First-principles data

According to DFT (r2SCAN), Pd3Tl (Pm-3m, cubic) has a magnetic moment of 0.00 μB/formula unit. According to r²SCAN+U, LiFeSnO4 (Pnma, orthorhombic) has a magnetic moment of 0.00 μB per formula unit. At the DFT (r2SCAN) level, TbIrIn5 (P4/mmm, tetragonal) (remark: 4f moments left out) shows a total spin moment of 0.00 μB/formula unit. At the DFT (r2SCAN) level, O3-NaCoO2 (R-3m) shows a net moment of 0.00 μB/formula unit. At the r²SCAN+rVV10 level, Y3GaS6 (Cmc21, orthorhombic) shows a magnetic moment per formula unit of 0.00 μB. At the PBEsol+SOC level, WFe2Ni (P4/mmm, tetragonal) shows a magnetic moment per formula unit of 1.66 μB. At the DFT (r2SCAN) level, PaTc3C (Pm-3m, cubic) shows a net magnetic moment of 0.00 μB per formula unit. At the r²SCAN+U level, Mg3V2O8 (I-4) shows a total magnetization of 0.00 μB per formula unit. At the r²SCAN+rVV10 level, Li3AlTe3 (C2221, orthorhombic) shows a total spin moment of 0.00 μB per formula unit. According to vdW-DF3-opt2, Sr2Sc2Sn2O (I4/mmm, tetragonal) has a magnetic moment of 0.00 μB/formula unit. At the r²SCAN+rVV10 level, K2Zn(NH2)4 (P-1) shows a magnetic moment per formula unit of 0.00 μB. According to hybrid DFT (HSE06), Y2Si2O7 (P41212) has a magnetic moment per formula unit of 0.00 μB. At the HSE06+D3 level, (OF2)(CF4) (Cmm2, orthorhombic) shows a total spin moment per formula unit of 0.00 μB. At the DFT (r2SCAN) level, LaHfCo6B4 (Pmmm, orthorhombic) shows a total spin moment per formula unit of 0.00 μB. According to r²SCAN+rVV10, Cs2In3Br9 (R3m, rhombohedral) has a total magnetic moment of 0.00 μB per formula unit. At the DFT (PBE) level, Co3Cu3Sn2 (R3m, rhombohedral) (remark: another spin order may be lower) shows a total magnetic moment of 3.26 μB per formula unit. According to DFT (LDA), MnNiP (P-62m) (remark: other calculations of this phase find no net moment) has a net magnetic moment of 2.14 μB/formula unit. At the r²SCAN+U level, Ba3Ni2O5 (P4/mmm, tetragonal) shows a net magnetic moment of 0.00 μB/formula unit. At the hybrid DFT (HSE06) level, SrCa3FePtO8 (Amm2) (remark: another spin order may be lower) shows a magnetic moment of 4.00 μB per formula unit. According to DFT (r2SCAN), Sr2SiS4 (P21, monoclinic) has a total spin moment of 0.00 μB per formula unit. According to r²SCAN+rVV10, Cs5H4 (P-3m1, trigonal) has a net magnetic moment of 0.00 μB per formula unit. According to DFT (r2SCAN), CdSnP2 (Pna21, orthorhombic) has a total spin moment of 0.00 μB per formula unit. According to r²SCAN+rVV10, CsIr4Al3Ge (P4/nmm) has a magnetic moment per formula unit of 0.00 μB. At the rev-vdW-DF2 level, NaAs4O6Br (P6mm, hexagonal) shows a total magnetic moment of 0.00 μB per formula unit.